Computed values

formula  space group  case  method  remark  result
Ba3Sr2Sb3  P63/mcm  -  r2SCAN+rVV10  -  shear modulus 20.2 GPa; Young's modulus 49.7 GPa; Poisson ratio 0.23; density 4.99 g/cm³; hydrostatic bulk modulus 29.4 GPa; universal anisotropy index 0.35
AlH6NaRb2  Fm-3m  -  r²SCAN  -  energy of formation -0.33 eV per atom
AlCuY  P-62m  -  r²SCAN  -  resistivity at 300 K (a) 38 μΩ cm; resistivity at 300 K (c) 25 μΩ cm
Gd2Mn3Sb4S12  P-1  -  r2SCAN shifted to the HSE06 gap  -  calculated onset above band gap 0.35 eV; onset of direct absorption at 10 per μm 2.51 eV; direct absorption at 589 nm 1.5 per μm; efficiency of an ideal solar cell 0.5 μm thick by direct absorption 16.7 %
BiCuO5Ru  C2/c  -  r2SCAN+U  -  energy above hull 123 meV/atom; density 7.13 g/cm³; formation energy with spin-orbit coupling -0.996 eV/atom
marcasite FeTe2  Pnnm  -  r²SCAN  -  elastic constant (C11) 191 GPa; elastic constant (C12) 38.7 GPa; elastic constant (C13) 59.4 GPa; elastic constant (C22) 234 GPa; elastic constant (C23) 27.2 GPa; elastic constant (C33) 200 GPa
Al2HfN2Ti2  P-3m1  -  r²SCAN  -  density 6.34 g/cm³; energy above competing phases 176 meV/atom; cohesive energy 5.81 eV/atom; states at Fermi level 0.52 per eV per atom
Ge2NpRh2  I4/mmm  ε_[001] = +1.5%, uniaxial  PBEsol+SOC  -  density of states within about 0.2 eV of the Fermi level 1.462 states/eV per atom; largest spin moment on one atom 3.304 μB; largest orbital moment on one atom, in size 3.274 μB
BiCuLa2S5  Pnma  holes  HSE06 with spin–orbit coupling  -  Seebeck coefficient at 600 K (doping 1e+18 per cm³) 620 μV/K; Seebeck coefficient at 600 K (doping 1e+19 per cm³) 424 μV/K; Seebeck coefficient at 600 K (doping 1e+20 per cm³) 246 μV/K; Seebeck coefficient at 600 K (doping 1e+21 per cm³) 110 μV/K
Br4Cl3Rb3Sn2  Imm2  -  r2SCAN+rVV10  -  calculated band gap 1.84 eV
InPt5Sn  P4/mmm  -  r²SCAN  -  states at the Fermi level per eV per atom of its element (Pt 5d) 0.39; states at the Fermi level per eV per atom of its element (In 5s) 0.14; states at the Fermi level per eV per atom of its element (In 5p) 0.11; states at the Fermi level per eV per atom of its element (Sn 5s) 0.031; states at the Fermi level per eV per atom of its element (Sn 5p) 0.26
perovskite H3LiNi (111) surface  -  terminated by LiH3 over Ni  r²SCAN  -  work function 3.66 eV
IS8Si2Tb3  C2/c  for T = 300 K  r²SCAN  -  frequency below which heat is carried (50%) 32 cm-1; frequency below which heat is carried (90%) 165 cm-1
amorphous Al0.5N0.5  -  Al vacancy, EF = E_VBM, μ_Al = E(fcc Al) per atom, average over sites  r²SCAN  the same calculation in HSE06 failed its lab check in oxides; a learned potential made the glass  formation energy (charge -1) 6.79 eV; formation energy (charge -2) 7.66 eV; formation energy (charge -3) 8.88 eV
AuFeGa2  Pmma  -  r²SCAN  -  net moment 0.61 μB per atom
O6PTi2  C2/m  -  r2SCAN+U  -  energy above hull 168 meV/atom; density 2.14 g/cm³